Simulation summary

DFT-PBE run on niobia in #139 finished: volume of the unit cell (Z = 2) = 268.8 Å³